{"formula": "In3Pb", "sg": "Pm-3m", "xc": "WC", "cell volume (4 atoms) [Å³]": 107.3}
{"formula": "rhombohedral Li6MgZrO6", "sg": "R3, #146", "xc": "r2SCAN", "volume of the unit cell (hexagonal axes) [Å³]": 400.3, "number of atoms in the cell": 42, "volume per atom [Å³]": 9.530}
{"formula": "lawrencite (ferrous chloride)", "xc": "MACE-MPA-0 (a learned potential that was trained on PBE), at its own relaxed structure and not DFT's", "unit cell volume (hexagonal axes) [Å³]": 214.5, "number of formula units Z": 3}
{"formula": "monoclinic Ti2TaWAl8", "sg": "Pm, #6", "xc": "GAM", "cell volume [Å³]": 183.9, "number of atoms in the cell": 12, "volume per atom [Å³]": 15.32}
{"formula": "hcp magnesium", "sg": "P6_3/mmc, #194", "xc": "PW91", "unit cell volume (2 atoms) [Å³]": 45.84, "volume per atom [Å³]": 22.92}
{"formula": "Ni4Cu2InGa", "sg": "I4/mmm", "xc": "PBEsol", "volume of the conventional unit cell [Å³]": 193.2, "number of formula units Z": 2}
{"formula": "MnNi3", "sg": "Pm-3m", "xc": "LDA", "unit-cell volume (Z = 1) [Å³]": 41.28}
{"formula": "cubic ordered AuIn1.25Ga0.75", "sg": "P-43m, #215", "xc": "r2SCAN", "unit cell volume [Å³]": 265.3, "number of atoms in the cell": 12}
{"formula": "Cs2KSnOF5", "sg": "I4mm", "xc": "r2SCAN", "unit cell volume [Å³]": 392.4, "number of atoms in the cell": 20, "volume per atom [Å³]": 19.62}
{"formula": "Hf4TiC5", "sg": "I4/m", "xc": "r2SCAN", "unit-cell volume [Å³]": 241.2, "number of atoms in the cell": 20}
{"formula": "hexagonal PtSi (platinum silicide)", "sg": "P6_3mc, #186", "xc": "rVV10", "volume of the unit cell [Å³]": 81.25, "number of atoms in the cell": 4, "volume per atom [Å³]": 20.31}
{"formula": "tetragonal TaWNi", "sg": "P4/nmm, #129", "xc": "PBE", "unit-cell volume (Z = 2) [Å³]": 90.36}
{"formula": "monoclinic GeC2O4", "sg": "C2/c, #15", "xc": "r2SCAN+rVV10", "cell volume (28 atoms) [Å³]": 358.0, "volume per atom [Å³]": 12.79}
{"formula": "monoclinic VMn5Al2Si10", "sg": "C2, #5", "xc": "r2SCAN", "unit cell volume (Z = 2) [Å³]": 424.4}
{"formula": "ZrTa3C4", "sg": "C2/m", "xc": "r2SCAN", "unit cell volume [Å³]": 184.3, "number of formula units Z": 2}
{"formula": "tetragonal HfSnSe4", "sg": "P-4m2, #115", "xc": "PBE", "unit-cell volume [Å³]": 155.5, "number of atoms in the cell": 6, "volume per atom [Å³]": 25.91}
{"formula": "orthorhombic RhH3", "sg": "Cmcm, #63", "xc": "r2SCAN+rVV10", "cell volume V (Z = 4) [Å³]": 109.9, "volume per atom [Å³]": 6.870}
{"formula": "Pt6TeSe7", "sg": "Cm", "xc": "rVV10", "cell volume V [Å³]": 606.3, "number of atoms in the cell": 28}
{"formula": "tetragonal CaNiZnSi2", "sg": "I-4m2, #119", "xc": "PET-OMat-S (machine-learned potential)", "unit cell volume (10 atoms) [Å³]": 164.2}
{"formula": "monoclinic Sb4SeTe5", "sg": "C2/m, #12", "xc": "PET-MAD-S 1.6+D3(BJ) (machine-learned potential)", "volume of the conventional unit cell [Å³]": 638.9, "number of formula units Z": 2}
{"formula": "trigonal HfZrO", "sg": "P3m1, #156", "xc": "r2SCAN", "volume of the unit cell [Å³]": 47.07, "number of formula units Z": 1}
{"formula": "CdLa2SiO6", "sg": "R-3", "xc": "MACE-MPA-0 (machine-learned potential)", "volume of the conventional unit cell (hexagonal axes) [Å³]": 379.5, "number of atoms in the cell": 30}
{"formula": "orthorhombic LiCu3I4", "sg": "Pnma, #62", "xc": "HSE06+D3", "conventional cell volume (32 atoms) [Å³]": 860.5}
{"formula": "monoclinic Zn4S2SeTe", "sg": "C2/m, #12", "xc": "LDA", "volume of the conventional unit cell (16 atoms) [Å³]": 285.1}
{"formula": "SiGe3O8", "sg": "P-4", "xc": "PBEsol", "volume of the unit cell (12 atoms) [Å³]": 188.6}
{"formula": "LiMgLa2Rh2Si4", "sg": "C222", "xc": "r2SCAN+SOC", "unit cell volume [Å³]": 367.9, "number of formula units Z": 2}
{"formula": "monoclinic Cu2ZnSi2", "sg": "C2/m, #12", "xc": "PBEsol", "conventional cell volume (10 atoms) [Å³]": 143.6}
{"formula": "MgIrGa", "sg": "I4mm", "xc": "vdW-DF3-opt2", "cell volume [Å³]": 91.10, "number of atoms in the cell": 6}
{"formula": "rhombohedral La2Ni4Zn3", "sg": "R-3m, #166", "xc": "PBE", "unit cell volume (hexagonal axes, Z = 6) [Å³]": 907.2, "volume per atom [Å³]": 16.80}
{"formula": "rhombohedral MgSnF6 (magnesium hexafluorostannate)", "sg": "R-3, #148", "xc": "r2SCAN", "cell volume (hexagonal axes) [Å³]": 321.1, "number of formula units Z": 3}
{"formula": "orthorhombic GaIn3Sb3As", "sg": "Pmm2, #25", "xc": "PET-MAD-S 1.6 (machine-learned potential)", "cell volume [Å³]": 253.1, "number of formula units Z": 1, "volume per atom [Å³]": 31.64}
{"formula": "hexagonal WMoSe4", "sg": "P-6m2, #187", "xc": "rev-vdW-DF2", "unit cell volume [Å³]": 125.6, "number of formula units Z": 1, "volume per atom [Å³]": 20.93}